First-principles data

Formula & Symmetry & System & Method & V/N [A^3/atom] \\
\hline
Mg2BrI3 & Pm & +3% uniaxial strain along [010] & MACE-MPA-0+D3(BJ) (machine-learned potential) & 33 \\
O3-NaVO$_{2}$ & - & - & r²SCAN & 10 \\